1. KAg2PCl6 (R3, rhombohedral): SevenNet-0+D3(BJ) (machine-learned potential) (remark: doubtful: it relaxed to a cell whose proportions differ from the given one's by over 8%) cell volume V (hexagonal axes, Z = 3) 938.3 Å³
2. BaNi2Ga3 (Cmcm, orthorhombic): DFT-r2SCAN cell volume (Z = 4) 424.6 Å³, volume per atom 17.69 Å³
3. Al3As2P (P3m1): DFT-r2SCAN unit cell volume 132.3 Å³, number of atoms in the cell 6
4. Ga5Sb3Se3 (Pmm2, orthorhombic): PBE0 unit cell volume 310.6 Å³, number of atoms in the cell 11